Q: What does r2SCAN meta-GGA give for Na2 O8 Se2 Sn1 (R$\bar{3}$m, rhombohedral)?
A: The unit cell volume (hexagonal axes, 39 atoms) is 523.4 Å³.

Q: What does r2SCAN meta-GGA give for Hf1 Pd3 Pt4 (Immm, orthorhombic)?
A: The unit cell volume (Z = 2) is 248.8 Å³ and the volume per atom is 15.55 Å³.

Task: estimate the r2SCAN+rVV10 result for Ra3Pb6Te2Se7 (P-31m).
Answer: unit cell volume 602.5 Å³, number of formula units Z 1 and volume per atom 33.47 Å³

Q: What does r2SCAN meta-GGA give for Sc4AuAg2Cd (R-3m)?
A: The unit cell volume (hexagonal axes) is 485.2 Å³ and the number of atoms in the cell is 24.

Q: What does GGA-PBE give for brunogeierite (GeFe$_2$O$_4$)?
A: The unit cell volume is 603.9 Å³ and the number of atoms in the cell is 56.

Task: estimate the optB86b-vdW result for C2 Y3 (C2/m, monoclinic).
Answer: unit cell volume (20 atoms) 401.0 Å³

Task: estimate the PET-OMat-S (machine-learned potential) result for Na2InBiBr6 (R3).
Answer: unit cell volume (hexagonal axes, Z = 3) 1065 Å³

Q: What does PET-OMAD-S (machine-learned potential) give for Ga4 In1 N6 Y1 (Cm, monoclinic)?
A: The unit cell volume (24 atoms) is 311.6 Å³ and the volume per atom is 12.98 Å³.

Q: What does GGA-PBEsol give for Ba2 Hf7 S16 (R$\bar{3}$, rhombohedral)?
A: The unit cell volume (hexagonal axes, Z = 3) is 1657 Å³ and the volume per atom is 22.09 Å³.

Task: estimate the HSE06 hybrid DFT result for As2 Ba2 Mg1 (Ibam, orthorhombic).
Answer: unit cell volume (20 atoms) 638.9 Å³

Q: What does r2SCAN+D3(BJ) give for Bi3InS6 (R3m)?
A: The unit cell volume (hexagonal axes, Z = 3) is 754.2 Å³.

Q: What does r2SCAN meta-GGA give for Cs2 F7 Hg2 Tl1 (I4/mmm, tetragonal)?
A: The unit cell volume (24 atoms) is 493.2 Å³.

Q: What does PET-OMat-S (machine-learned potential) give for C1 Nb3 Sb1 (Cmcm, orthorhombic)?
A: The unit cell volume (Z = 4) is 333.7 Å³.

Q: What does r2SCAN meta-GGA give for Fe1 I1 K2 O6 (Fm$\bar{3}$m, cubic)?
A: The unit cell volume is 481.6 Å³ and the number of atoms in the cell is 40.

Q: What does rigid-ion Morse (force field) give for Mg1 O3 Zn2 (C222$_1$, orthorhombic)?
A: The unit cell volume is 283.4 Å³ and the number of formula units Z is 4.

Task: estimate the PET-OMat-S+D3(BJ) (machine-learned potential) result for K4 Pb1 Se2 Sn1 Te2 (Pm, monoclinic).
Answer: unit cell volume (Z = 1) 391.7 Å³ and volume per atom 39.17 Å³

Q: What does r2SCAN meta-GGA give for Na2InGaSe4 (I-4)?
A: The unit cell volume is 454.4 Å³ and the number of atoms in the cell is 16.

Task: estimate the LAK result for tiemannite (mercuric selenide).
Answer: unit cell volume (8 atoms) 250.9 Å³

Q: What does PET-OMat-S (machine-learned potential) give for CrB-type YbSi?
A: The unit cell volume (Z = 4) is 164.7 Å³.

Task: estimate the PET-OMAD-S (machine-learned potential) result for Al3 Hg1 Sc6 Zn2 (Cmmm, orthorhombic).
Answer: unit cell volume 454.5 Å³ and number of formula units Z 2

Task: estimate the GGA-PBEsol result for In3 Rh4 Sc1 (R$\bar{3}$m, rhombohedral).
Answer: unit cell volume (hexagonal axes) 387.1 Å³, number of formula units Z 3 and volume per atom 16.13 Å³

Q: What does PET-OMAD-S (machine-learned potential) give for Ge1 Mg2 S4 Zn1 (P4mm, tetragonal)?
A: The unit cell volume is 139.4 Å³ and the number of formula units Z is 1.

Task: estimate the r2SCAN meta-GGA result for ThHfZrN4 (Cmc21).
Answer: unit cell volume (Z = 4) 376.3 Å³ and volume per atom 13.44 Å³

Q: What does GGA-PBE give for Sc2Cr3Si5 (Ibam)?
A: The unit cell volume (40 atoms) is 590.4 Å³.

Task: estimate the r2SCAN meta-GGA result for MnFeIr2 (Cmcm).
Answer: unit cell volume 216.0 Å³ and number of formula units Z 4

Q: What does GGA-PBE give for sodium metathioantimonite (P2/c, monoclinic)?
A: The unit cell volume is 189.9 Å³ and the number of formula units Z is 2.

Task: estimate the r2SCAN meta-GGA result for ruthenium(VI) oxide (P6$_3$22, hexagonal).
Answer: unit cell volume 83.84 Å³ and number of formula units Z 2

Q: What does PET-OMAD-S (machine-learned potential) give for Bi3 Ga5 P2 (Imm2, orthorhombic)?
A: The unit cell volume (Z = 2) is 525.7 Å³ and the volume per atom is 26.28 Å³.

Task: estimate the r2SCAN meta-GGA result for Be2 Ir1 Ni1 (Fm$\bar{3}$m, cubic).
Answer: unit cell volume 156.3 Å³, number of atoms in the cell 16 and volume per atom 9.770 Å³

Task: estimate the r2SCAN meta-GGA result for B8 Co1 Ni7 (Cmm2, orthorhombic).
Answer: unit cell volume 251.5 Å³ and number of atoms in the cell 32

Q: What does r2SCAN meta-GGA give for Rb3NbF6 (P-1)?
A: The unit cell volume is 197.3 Å³ and the number of atoms in the cell is 10.

Task: estimate the GGA-PBEsol result for Cd1 Pb2 Sn1 Te4 (Cccm, orthorhombic) (remark: doubtful: it relaxed to a cell whose proportions differ from the given one's by over 8%).
Answer: unit cell volume 997.0 Å³ and number of atoms in the cell 32